amorphous Al2O3–Ru3Ba interface by r²SCAN with HSE06 band edges (remark: a learned potential made the glass; doubtful) → hole Schottky barrier 5.01 eV